Simulation summary

With SevenNet-l3i5 (machine-learned potential), we obtain for LaMnZn2 (space group P4/mmm) a volume of the unit cell (4 atoms) of 76.72 Å³.
With r²SCAN+D4, we obtain for AtBr (space group Cmc2_1) a unit cell volume (8 atoms) of 346.1 Å³ and a volume per atom of 43.26 Å³.
With r2SCAN, we obtain for Na5TlO4 (space group Pbca) a conventional cell volume of 1234 Å³, a number of formula units Z of 8 and a volume per atom of 15.43 Å³.
Calculations on Hf2Ti3Ga4 (space group P2_1/c) with r2SCAN yield a unit cell volume (18 atoms) of 311.0 Å³.
Calculations on AgNiF3 (space group R-3) with r²SCAN+U yield a cell volume (hexagonal axes) of 403.8 Å³ and a number of atoms in the cell of 30.
With PBEsol, we obtain for Eu4Hf13N21 (space group C2/m) a unit cell volume (76 atoms) of 951.5 Å³ and a volume per atom of 12.52 Å³.
Calculations on HfSiO4 (space group P21/c) with PBE yield a unit-cell volume of 122.2 Å³ and a number of atoms in the cell of 12.
Calculations on Ra2HgSn (space group Amm2) with r2SCAN yield a volume of the unit cell (Z = 2) of 340.0 Å³.
With PET-OMat-S (machine-learned potential), we obtain for MoAs (space group P63/mmc) a unit cell volume (4 atoms) of 65.12 Å³ and a volume per atom of 16.28 Å³.
With r2SCAN, we obtain for ZrCo4As2 (space group P4_2/mnm) a volume of the unit cell (Z = 2) of 186.2 Å³.
Calculations on Mg2ScNbO6 (space group R3) with r2SCAN yield a unit cell volume (hexagonal axes, Z = 3) of 330.6 Å³.
Calculations on Tb3AsSe3 (space group Pm-3m) with r²SCAN+rVV10 yield a conventional cell volume (7 atoms) of 189.3 Å³.
Calculations on 15R-ZnS (space group R3m) with PBEsol yield a unit cell volume (hexagonal axes) of 577.2 Å³, a number of atoms in the cell of 30 and a volume per atom of 19.24 Å³.
With r2SCAN, we obtain for YScPt2 (space group Pbcm) a volume of the conventional unit cell (16 atoms) of 325.0 Å³.
With SG4, we obtain for CsPbBr3 (space group I4/mcm) a unit cell volume (Z = 4) of 797.3 Å³ and a volume per atom of 39.87 Å³.
Calculations on ScNiGe2 (space group Cmcm) with r2SCAN yield a unit cell volume (Z = 4) of 258.6 Å³.
Calculations on SnPbGe2Se4 (space group Pm) with rVV10 yield a unit cell volume (8 atoms) of 219.0 Å³ and a volume per atom of 27.37 Å³.
With r2SCAN, we obtain for La12Ir5OsO36 (space group P-1) a volume of the conventional unit cell of 791.6 Å³ and a number of atoms in the cell of 54.
With PBE+D3(BJ), we obtain for ZrSSe (space group C2/m) a volume of the conventional unit cell (12 atoms) of 278.9 Å³ and a volume per atom of 23.24 Å³.
With PBE+D3(BJ), we obtain for Sb2GaP2As (space group Cm) a volume of the unit cell (24 atoms) of 640.8 Å³.
With r²SCAN+rVV10, we obtain for Rb3Ag2GaSeS3 (space group P2_1/c) a volume of the unit cell (40 atoms) of 1204 Å³.
With PBEsol, we obtain for SrGe2Sb2 (space group C2/m) a conventional cell volume of 275.5 Å³ and a number of formula units Z of 2.
Calculations on Ge-III with LDA yield a volume of the conventional unit cell of 237.1 Å³ and a number of atoms in the cell of 12.
With PET-OMAD-S (machine-learned potential), we obtain for GeSi5 (space group P3m1) a cell volume of 122.5 Å³, a number of formula units Z of 1 and a volume per atom of 20.41 Å³.
Calculations on TaN (space group Pm-3m) with SCAN yield a cell volume V (6 atoms) of 74.90 Å³.
With PBE, we obtain for Fe10Zn3Al3C2 (space group Pmm2) a cell volume of 204.5 Å³ and a number of formula units Z of 1.
With r2SCAN, we obtain for Ag2CdSiSSe3 (space group Cm) a volume of the unit cell (Z = 2) of 396.4 Å³.
Calculations on Ti3MoCo2 (space group P4/mmm) with r2SCAN yield a cell volume V (Z = 1) of 83.06 Å³.
With PBEsol, we obtain for Co6Pd (space group C2/m) a unit-cell volume of 154.8 Å³ and a number of atoms in the cell of 14.
Calculations on SrAu2(CN)4 (space group P4/mmm) with r2SCAN yield a unit-cell volume of 197.2 Å³ and a number of atoms in the cell of 11.
With PET-OMat-S (machine-learned potential), we obtain for PbCdSnTe3 (space group P3m1) a unit cell volume of 194.1 Å³ and a number of formula units Z of 1.
With r2SCAN, we obtain for CaNi3Pt2 (space group P6/mmm) a cell volume of 92.58 Å³, a number of formula units Z of 1 and a volume per atom of 15.43 Å³.